Simulation summary

Sr5Mn5O13 in P4/m | Boltzmann equation in r2SCAN+U | proportion of κ_lat due to intermode phonon tunnelling at 300 K (Boltzmann transport, r²SCAN+U) 13.90 % | average frequency-normalised phonon broadening at 300 K from r2SCAN+U Boltzmann transport calculations 2.24 %
Sr6YFe(BO3)6 in R-3 | Boltzmann equation in r2SCAN+U | proportion of κ_lat due to intermode phonon tunnelling at 300 K (Boltzmann transport, r²SCAN+U) 21.68 % | average frequency-normalised phonon broadening at 300 K from r2SCAN+U Boltzmann transport calculations 2.76 %